DFT results

| compound | space group | method | result |
|---|---|---|---|
| calcium technetium chloride CaTcCl6 | C2/m, monoclinic | r2SCAN+rVV10 | electron mass 19° off the ab-plane normal 6.4 m₀; effective electron mass in the b direction 7.7 m₀; electron effective mass at 19° from the a axis 15 m₀ |
| BaSrAmSbO6 | P-1 | r²SCAN | effective electron mass along a direction 11° from [010] 5.2 m₀; electron mass 11° off the ab-plane normal 10 m₀; electron effective mass at 2° from the a axis 14 m₀ |
| radium technetium oxide Ra3Tc2O8 | R-3m, rhombohedral | r²SCAN | electron effective mass in the ab plane 3.3 m₀; c-axis electron effective mass 3.3 m₀ |
| potassium metathiosilicate | P-1, triclinic | r2SCAN+rVV10 | electron effective mass at 13° from the c axis 0.58 m₀; effective electron mass at 8° to the a* axis 1.1 m₀; electron effective mass at 18° from the normal to the ac plane 2.9 m₀ |